r2SCAN gives Fe2Se3 [Cmc21] a volume of the unit cell (20 atoms) of 490.6 Å³.